Simulation summary

Q: What does revPBE give for GdPd (#63)?
A: The unit cell volume (Z = 4) is 190.7 Å³.

Task: estimate the GGA-PBEsol result for α-V2O5 (#59).
Answer: unit cell volume (14 atoms) 177.9 Å³

Q: What does PET-OMat-S (machine-learned potential) give for ZrTiRh (#129)?
A: The unit cell volume (Z = 2) is 104.9 Å³.

Task: estimate the r²SCAN result for MgZn2P2 (#164).
Answer: unit cell volume (Z = 1) 86.35 Å³ and volume per atom 17.27 Å³